## VPt2S6 in P-1, #2
r2SCAN+rVV10 results
magnetization: 0.067 T